La-Cd compound LaCd (space group Cmcm, no. 63)
functional: SG4
cell volume (Z = 4): 225.9 Å³

full-Heusler TaFe2Al (space group Fm-3m)
functional: EAM (force field)
cell volume (16 atoms): 217.1 Å³
volume per atom: 13.57 Å³

titanium tantalum phosphide (TiTaP) (space group P-62m, no. 189)
functional: PBE
unit cell volume: 139.0 Å³
number of formula units Z: 3
volume per atom: 15.44 Å³

hafnium titanium gallium antimonide (HfTiGa2Sb2) (space group Imma, no. 74)
functional: PBEsol
unit-cell volume (24 atoms): 473.4 Å³